Computed values

FeB-type ZrSi | DFT-r2SCAN | linear strain along a (%) per 1% increase in volume 0.36 | relative change in lattice constant b (%) for a volume expansion of 1% 0.33 | Δc/c0 in percent at a ΔV/V0 of 1% 0.31
Co3Al3Si (cobalt aluminum silicide) (space group No. 166) | DFT-r2SCAN | linear strain along a (%) per 1% increase in volume 0.32 | Δc/c0 in percent at a ΔV/V0 of 1% 0.37
Sr2Hf3O8 (space group C2/m) | DFT-r2SCAN | linear strain along a (%) per 1% increase in volume 0.50 | relative change in lattice constant b (%) for a volume expansion of 1% 0.24 | Δc/c0 in percent at a ΔV/V0 of 1% 0.23
intermetallic NiCu2Zn (space group No. 123) | DFT-r2SCAN | linear strain along a (%) per 1% increase in volume 0.33 | Δc/c0 in percent at a ΔV/V0 of 1% 0.34